First-principles data

* Cs20P6TeCl14 (space group P-3): diffusion Monte Carlo on cohesion (with LDA's fixed nodes, against r²SCAN) DMC correction to E_coh 0.08 eV atom⁻¹